Computed values

formula	space group	method	remark	result
LiOsF6	R-3, #148	DFT-r2SCAN	-	largest atom-resolved magnetic moment 1.41 Bohr magnetons; magnetization 0.00 T; energetic preference for ferromagnetism over the lowest-lying alternative ordering -2 meV per magnetic atom
TiMnGe	P-62m	DFT-r2SCAN	-	largest atom-resolved magnetic moment 3.38 Bohr magnetons; magnetization 0.66 T; modulus of the electron spin polarization P(E_F) 22 %; energetic preference for ferromagnetism over the lowest-lying alternative ordering 118 meV per magnetic atom
ScMnB3C	Pbam, #55	DFT-r2SCAN	-	largest atom-resolved magnetic moment 1.33 Bohr magnetons; magnetization 0.00 T; modulus of the electron spin polarization P(E_F) 0.00 %; energetic preference for ferromagnetism over the lowest-lying alternative ordering -13 meV per magnetic atom
TcSi15N32	R-3, #148	PBE0	the magnetic order is undecided	largest atom-resolved magnetic moment 1.74 Bohr magnetons; magnetization 0.10 T
Mn3AlAs3	P2_1/m, #11	r2SCAN+rVV10	-	largest atom-resolved magnetic moment 3.84 Bohr magnetons; magnetization 0.00 T; modulus of the electron spin polarization P(E_F) 0.00 %; energetic preference for ferromagnetism over the lowest-lying alternative ordering -41 meV per magnetic atom
RbNaLiMn3P3	P4mm, #99	r2SCAN+rVV10	-	largest atom-resolved magnetic moment 3.82 Bohr magnetons; magnetization 0.00 T; energetic preference for ferromagnetism over the lowest-lying alternative ordering -519 meV per magnetic atom
copper molybdate	C2/m, #12	DFT-r2SCAN	-	largest atom-resolved magnetic moment 0.66 Bohr magnetons; magnetization 0.00 T; energetic preference for ferromagnetism over the lowest-lying alternative ordering -7 meV per magnetic atom
CoZn	P4/mmm	DFT-r2SCAN	the magnetic order is undecided	largest atom-resolved magnetic moment 1.49 Bohr magnetons; magnetization 0.67 T; modulus of the electron spin polarization P(E_F) 1 %
Gd3GaO	Pnma	DFT-r2SCAN	-	largest atom-resolved magnetic moment 7.12 Bohr magnetons; magnetization 2.45 T; modulus of the electron spin polarization P(E_F) 100 %; energetic preference for ferromagnetism over the lowest-lying alternative ordering 73 meV per magnetic atom
V2PtN	P6_3/mmc, #194	DFT-r2SCAN	the magnetic order is undecided	largest atom-resolved magnetic moment 0.43 Bohr magnetons; magnetization 0.00 T; modulus of the electron spin polarization P(E_F) 0.00 %; energetic preference for ferromagnetism over the lowest-lying alternative ordering -2 meV per magnetic atom
DyZnGa	Pnma	DFT-r2SCAN	4f moments left out	largest atom-resolved magnetic moment 0.04 Bohr magnetons; magnetization 0.02 T; modulus of the electron spin polarization P(E_F) 10 %
Na8Tl7Ni8SbF48	P3, #143	DFT-HSE06	the magnetic order is undecided	largest atom-resolved magnetic moment 1.76 Bohr magnetons; magnetization 0.00 T; energetic preference for ferromagnetism over the lowest-lying alternative ordering 0.0 meV per magnetic atom